According to r²SCAN+rVV10, C17H15NO4S (P-1) has a ΔE(VB1–VB2) of 0.01 eV.
At the r²SCAN with HSE06 band edges level, an O interstitial (O_i) in Y3InO6 (yttrium indium oxide) (R-3, no. 148) shows a number of unpaired electrons (q = +2) of 0.00, a number of unpaired electrons (q = +1) of 1, a number of unpaired electrons (q = 0) of 0.00 and a number of unpaired electrons (q = -2) of 0.00.